DFT results

r2SCAN+rVV10 predicts that Pb$_{2}$CdS$_{3}$ (P$\bar{3}$m1) has a net magnetic moment of 0.00 μB per formula unit.

r2SCANh gives Sr2ZnMoO6 (I4/m) a net magnetic moment of 0.00 μB per formula unit.

r2SCAN+D4 predicts that ScSCl (Pmmn) has a net magnetic moment of 0.00 μB per formula unit.

r2SCAN predicts that Co$_{3}$Fe$_{2}$Pt (P3m1) (remark: another spin order may be lower) has a net magnetic moment of 11.82 μB per formula unit.

HSE06 gives Hf$_{2}$ZrVS$_{8}$ (P$\bar{3}$m1) (remark: another spin order may be lower) a net magnetic moment of 1.00 μB per formula unit.

LAK gives Mg$_{2}$LaNi$_{9}$ (R$\bar{3}$m) (remark: doubtful) a net magnetic moment of 3.84 μB per formula unit.

r2SCAN+rVV10 predicts that Y$_{2}$Bi$_{12}$O$_{14}$(TeO$_{3}$)$_{4}$TeSe$_{2}$ (Fmm2) has a net magnetic moment of 0.00 μB per formula unit.

r2SCAN predicts that NiZr$_{2}$Te$_{4}$ (Pm) has a net magnetic moment of 0.00 μB per formula unit.

r2SCAN+rVV10 predicts that Ba$_{4}$In$_{2}$Te$_{2}$S$_{5}$ (P4/mbm) has a net magnetic moment of 0.00 μB per formula unit.

r2SCAN predicts that Cu$_{2}$As (P4/nmm) has a net magnetic moment of 0.00 μB per formula unit.

r2SCAN gives ScZr$_{3}$C$_{3}$N (P4/mmm) a net magnetic moment of 0.00 μB per formula unit.

r2SCAN+rVV10 predicts that PtTiF$_{7}$ (I4/mmm) has a net magnetic moment of 0.00 μB per formula unit.